DFT results

According to vdW-DF2, Au2CuSbSe4 (I-42m) has a cell volume V (Z = 2) of 471.3 Å³. According to rev-vdW-DF2, nitronium nitrate (N2O5) has a cell volume V (Z = 2) of 162.3 Å³. At the r2SCAN meta-GGA level, Ti5Ru4Rh (P4/mmm) shows a cell volume V (Z = 1) of 144.6 Å³ and a volume per atom of 14.46 Å³. According to r2SCAN meta-GGA, Th2IrS (I4_1/amd) has a cell volume V of 407.5 Å³, a number of atoms in the cell of 16 and a volume per atom of 25.47 Å³. According to PET-MAD-S 1.6 (machine-learned potential), NbVWO8 (Cm) has a cell volume V of 295.0 Å³ and a number of formula units Z of 2. At the r2SCAN meta-GGA level, La2ScZrN4 (Imma) shows a cell volume V (32 atoms) of 471.0 Å³ and a volume per atom of 14.72 Å³. At the r2SCAN+U level, VO2 (P2_1/c) shows a cell volume V of 247.0 Å³ and a number of atoms in the cell of 24. According to PET-OMat-S (machine-learned potential), Hf2Ta3Pt (R-3m) has a cell volume V (hexagonal axes, 18 atoms) of 348.8 Å³. According to SevenNet-0 (machine-learned potential), low-temperature orthorhombic La2CuO4 has a cell volume V (Z = 4) of 391.7 Å³ and a volume per atom of 13.99 Å³. According to HSE06 hybrid DFT, SrLiBiTe3 (P2_1/m) has a cell volume V (12 atoms) of 394.8 Å³. According to r2SCAN+rVV10, Y4P3 (I4/mmm) has a cell volume V (14 atoms) of 350.8 Å³ and a volume per atom of 25.06 Å³. According to optB88-vdW, ordered MgAuAl0.5Ga0.5 (P-4m2) has a cell volume V of 121.4 Å³, a number of atoms in the cell of 6 and a volume per atom of 20.23 Å³. According to r2SCAN meta-GGA, AgAl3O5 (Cm) has a cell volume V of 543.2 Å³ and a number of formula units Z of 6. According to r2SCAN meta-GGA, CaLu2O4 (Cmcm) has a cell volume V (Z = 4) of 373.0 Å³. At the PBE+D3(BJ) level, GaAlAsSb (P3m1) shows a cell volume V of 102.7 Å³, a number of formula units Z of 1 and a volume per atom of 25.68 Å³. At the DFT (PBEsol) level, ScPdAs (F-43m) shows a cell volume V of 222.1 Å³, a number of atoms in the cell of 12 and a volume per atom of 18.51 Å³. According to DFT (PBEsol), MnAl6 (Cmcm) has a cell volume V (28 atoms) of 420.3 Å³. At the PBE+D3(BJ) level, AlBP2 (P-6m2) shows a cell volume V (4 atoms) of 78.23 Å³. At the r2SCAN meta-GGA level, HfW4C5 (P6_3/mmc) shows a cell volume V of 430.4 Å³ and a number of formula units Z of 4. At the GFN1-xTB (tight binding) level, alpha-TiO (C2/m) (remark: doubtful: it relaxed to a cell whose proportions differ from the given one's by over 8%) shows a cell volume V of 216.1 Å³ and a number of formula units Z of 10. At the PW91 level, CdO (Fm-3m) shows a cell volume V of 108.6 Å³ and a number of atoms in the cell of 8. At the DFT (PBEsol) level, cubic LaOF (F-43m) shows a cell volume V (Z = 4) of 184.2 Å³. At the HSEsol level, Tl2GeTe3 (C2/m) shows a cell volume V (24 atoms) of 818.6 Å³. At the revPBE+D3 level, Bi3O4Cl (C2/c) shows a cell volume V (32 atoms) of 592.0 Å³ and a volume per atom of 18.50 Å³.